Simulation summary

## Sc2GaSi (space group #11)
r2SCAN results
principal component of the electric field gradient at the gallium site: -4.15 ×10²¹ V/m²
electric field gradient asymmetry η at the gallium nucleus: 0.96
unsigned quadrupole coupling constant (QCC) of Ga: 17.2 MHz
highest-frequency Ga NQR line: 9.82 MHz
principal component of the electric field gradient at the silicon site: -1.43 ×10²¹ V/m²
electric field gradient asymmetry η at the silicon nucleus: 0.11

## Ba5InGa2 (space group #140)
r2SCAN results
principal component of the electric field gradient at the indium site: -3.91 ×10²¹ V/m²
electric field gradient asymmetry η at the indium nucleus: 0.00
unsigned quadrupole coupling constant (QCC) of In: 73.1 MHz
highest-frequency In NQR line: 12.2 MHz
principal component of the electric field gradient at the gallium site: -6.59 ×10²¹ V/m²
electric field gradient asymmetry η at the gallium nucleus: 0.06